First-principles data

compound & symmetry & case & method & phonon-limited electrical resistivity at 300 K [μΩ·cm] & minimum over directions of the phonon-limited resistivity ρ at 300 K (r2SCAN, with SOC correction if any) [μΩ·cm] & resistivity anisotropy ρ_max/ρ_min (r2SCAN, with any spin-orbit correction) & r2SCAN electron mean free path at 300 K, including any spin-orbit correction [nm] & electron Drude lifetime τ_D at T = 300 K from r2SCAN, with spin–orbit correction if any [fs] & r2SCAN resistivity of a square wire of width 8 nm at 300 K, including any spin-orbit correction [μΩ·cm] \\
\hline
Hf2TiB6 & P6/mmm & spin-orbit: if heavy & the Boltzmann equation for a metal (on r2SCAN's electron-phonon coupling, with PBEsol's spin-orbit correction) & 6.74 & 6.05 & 1.44 & 38.2 & 43.3 & 28.4 \\